Computed values

Formula & Symmetry & Theory & Calculated VBM–CBM gap [eV] \\
\hline
ordered In0.75Ga0.25Sb & No. 215 & HSE06 hybrid DFT & 0.40 \\